DFT results

r2SCAN meta-GGA predicts that Cd2RhF8 in C2/m has a unit-cell volume of 286.9 Å³, a number of formula units Z of 2 and a volume per atom of 13.04 Å³.